| formula | space group | functional | result |
|---|---|---|---|
| Te7O6F30 | P-1 | r²SCAN+rVV10 | unit cell volume 564.2 Å³; number of atoms in the cell 43 |
| FeHPO4 | P2_1, monoclinic | r²SCAN+U | conventional cell volume 148.3 Å³; number of formula units Z 2 |
| Cu3AsSe3S | R3m, rhombohedral | DFT (PBEsol) | conventional cell volume (hexagonal axes) 484.3 Å³; number of formula units Z 3 |
| Er7Mn4C9 | C2/m | DFT (PBE) | cell volume V 584.4 Å³; number of atoms in the cell 40; volume per atom 14.61 Å³ |
| rock-salt BaO | Fm-3m | PET-OMAD-S (machine-learned potential) | volume of the unit cell 167.3 Å³; number of atoms in the cell 8; volume per atom 20.91 Å³ |
| NaAlSe2 | I4/mcm, tetragonal | hybrid DFT (HSE06) | unit cell volume 370.1 Å³; number of formula units Z 4; volume per atom 23.13 Å³ |
| Pb3Si5 | Pmm2, orthorhombic | optB88-vdW | volume of the conventional unit cell (8 atoms) 221.1 Å³ |
| Hf2TiO5 | P2_1/c, monoclinic | r²SCAN+U | unit-cell volume 357.1 Å³; number of atoms in the cell 32 |
| CdZn2Sb3 | Pbca, orthorhombic | DFT (r2SCAN) | cell volume V (48 atoms) 1248 Å³ |
| TaMoN2 | P6_3/mmc, hexagonal | optB88-vdW | cell volume V (Z = 2) 84.18 Å³ |
| Ga4PAs3 | Cm, monoclinic | DFT (PBE) | volume of the unit cell (16 atoms) 367.5 Å³; volume per atom 22.97 Å³ |
| pyrite-type platinum diantimonide | Pa-3, cubic | r²SCAN0 | unit cell volume (Z = 4) 267.1 Å³ |
| TlCuHfSe3 | Cmcm, orthorhombic | DFT (r2SCAN) | cell volume V 573.6 Å³; number of formula units Z 4 |
| NpTa2N4 | Cmcm, orthorhombic | DFT (r2SCAN) | volume of the unit cell 334.6 Å³; number of atoms in the cell 28; volume per atom 11.95 Å³ |
| NbTi3C4 | Cmmm, orthorhombic | DFT (r2SCAN) | unit cell volume 166.9 Å³; number of atoms in the cell 16 |
| La6CdInC2 | P4/mmm, tetragonal | AM05 | unit cell volume (10 atoms) 279.0 Å³ |
| YSc2InN4 | P-42m, tetragonal | DFT (PBEsol) | cell volume 122.8 Å³; number of formula units Z 1 |
| Al4GaP3Se3 | Pmm2 | DFT-LDA | unit-cell volume (11 atoms) 238.6 Å³ |
| NiCuAl | I4mm | PET-OMat-S (machine-learned potential) | unit cell volume (Z = 2) 72.33 Å³ |
| Al2SnWO8 | Cm, monoclinic | DFT (PBE) | unit cell volume 293.2 Å³; number of formula units Z 2 |
| La3V4Ir4 | I-43m, cubic | DFT (PBE) | conventional cell volume 462.2 Å³; number of formula units Z 2; volume per atom 21.01 Å³ |
| As2SO6 | P2_12_12, orthorhombic | r²SCAN+rVV10 | cell volume V 251.1 Å³; number of formula units Z 2 |
| CoAgZn2 | P4/mmm, tetragonal | PW91 | volume of the unit cell (4 atoms) 55.19 Å³ |
| LiCu2PS4 | I-42m | hybrid DFT (HSE06) | unit cell volume 291.0 Å³; number of formula units Z 2 |
| LaNi2NO5 | P-1, triclinic | r²SCAN+U | cell volume (72 atoms) 903.6 Å³; volume per atom 12.55 Å³ |
| Zr8Ga2BC | P422, tetragonal | DFT (PBEsol) | unit cell volume 210.2 Å³; number of atoms in the cell 12 |
| ZrPtAu | P-4m2, tetragonal | DFT (r2SCAN) | volume of the unit cell 216.4 Å³; number of formula units Z 4 |
| Li | Im-3m | SevenNet-0 (machine-learned potential) | cell volume V 40.29 Å³; number of atoms in the cell 2 |
| Cu2GaAlSeS3 | P1, triclinic | DFT (r2SCAN) | unit cell volume (8 atoms) 153.8 Å³ |
| rhodium dioxide | P-3m1, trigonal | DFT (r2SCAN) | unit cell volume 34.98 Å³; number of formula units Z 1 |
| Al3NP2 | Imm2, orthorhombic | PET-OMAD-S (machine-learned potential) | unit cell volume 197.3 Å³; number of atoms in the cell 12; volume per atom 16.44 Å³ |
| Ti8V3CrIr4 | Pm-3m, cubic | MACE-MPA-0 (machine-learned potential) | unit-cell volume (Z = 1) 232.5 Å³; volume per atom 14.53 Å³ |